First-principles data

Calculations on CO$_2$ (No. 136) (input structure in space group P42/mnm) with DFT-LDA (remark: doubtful: it includes the strain energy of another functional's geometry) yield a structural energy difference relative to the Pa-3 form of 6.39 meV/atom.